According to DFT-r2SCAN, Sr2Ti6O11N2 in Cm (remark: signs depend on the cell's orientation) has a piezoelectric stress coefficient (e11) of -0.56 C/m², a piezoelectric stress coefficient (e12) of -0.09 C/m², a piezoelectric stress coefficient (e13) of -1.11 C/m², a piezoelectric stress coefficient (e15) of 0.19 C/m², a piezoelectric stress coefficient (e24) of 0.28 C/m² and a piezoelectric stress coefficient (e26) of -0.44 C/m².